Computed values

crystal	symmetry	functional	E_f [eV atom⁻¹]
tetragonal TiSi2N4	I-42d	r2SCAN	-1.23
monoclinic TaWS4	Pm	r²SCAN+rVV10	-1.05